First-principles data

BaMgSnSb2 [Cmc2_1, #36] / r²SCAN+rVV10 / averaged Ba self-IFC: 51 N/m / averaged Mg self-IFC: 64 N/m / averaged Sn self-IFC: 56 N/m / averaged Sb self-IFC: 76 N/m
Zn2Sn2As3N [C2, #5] / DFT-r2SCAN / magnetization M: 0.00 μB/atom
TaS2 [Ama2, #40] / r²SCAN+rVV10 / calculated isolated monolayer bandgap: 0.10 eV
Sr4OF6 [P42/nmc], at 600 K / DFT-r2SCAN / κph: 2.6 W m⁻¹ K⁻¹ / lattice thermal conductivity without isotope scattering: 2.6 W m⁻¹ K⁻¹ / phonon thermal conductivity for a grain size of 100 nm: 2.1 W m⁻¹ K⁻¹ / lattice contribution to the thermal diffusivity: 1.1 mm²/s / isochoric volumetric heat capacity: 2.30 MJ/(m³ K) / mode-heat-capacity-weighted average anharmonic linewidth as a percentage of frequency: 6.0
Mg2CdZnS4 [I-42m, #121] / DFT-r2SCAN (remark: signs depend on the cell's orientation) / ionic Pockels tensor component r63^ion: 0.37 pm/V / ionic Pockels tensor component r41^ion: 0.14 pm/V
HgCd3Te4 [Pmm2, #25] / PET-OMAD-S (machine-learned potential) / ω_max(Γ) of the simulation cell: 153.8 cm⁻¹
CuZn2AlSe4 [I-42m, #121] / DFT-r2SCAN (remark: signs depend on the cell's orientation) / electronic contribution to the Pockels coefficient r41: 1.19 pm/V / electronic contribution to the Pockels coefficient r63: 1.19 pm/V
OsMnSn4 [I422, #97] / MS-PBEl / density of states N(E) averaged over approximately EF ± 0.4 eV: 0.436 states/eV per atom / spin polarisation of the electronic states near the Fermi level: -22.31 % / largest local magnetic moment (spin contribution): 2.936 μ_B
NiTiTeO6 [P-31c, #163] / r²SCAN+U / principal EFG component Vzz at the Ni site: -0.37 ×10²¹ V/m² / asymmetry parameter of the electric field gradient at Ni: 0.00 / magnitude of CQ(Ni): 1.46 MHz / highest nuclear quadrupole resonance frequency of nickel: 0.732 MHz / principal EFG component Vzz at the Ti site: 3.11 ×10²¹ V/m² / asymmetry parameter of the electric field gradient at Ti: 0.00
ScMgPd4Ga2 [P4/mmm] / DFT-r2SCAN / interband imaginary permittivity ε″ at 0.5 eV: 45 / interband imaginary permittivity ε″ at 0.75 eV: 15 / interband imaginary permittivity ε″ at 1 eV: 8.0 / interband imaginary permittivity ε″ at 1.25 eV: 5.7 / interband imaginary permittivity ε″ at 1.5 eV: 6.2 / interband imaginary permittivity ε″ at 2 eV: 10
V4SnO2Se [P-6m2, #187] / DFT-PBEsol / lowest q = 0 optical phonon frequency ν_opt (minus sign if imaginary): 74.56 cm⁻¹
Sr2CaMgSe4 [P2/m], electrons / r²SCAN + spin-orbit coupling / Seebeck coefficient at 300 K and a carrier concentration of 1e+18 cm⁻³: -464 μV/K / Seebeck coefficient at 300 K and a carrier concentration of 1e+19 cm⁻³: -273 μV/K / Seebeck coefficient at 300 K and a carrier concentration of 1e+20 cm⁻³: -118 μV/K / Seebeck coefficient at 300 K and a carrier concentration of 1e+21 cm⁻³: -32 μV/K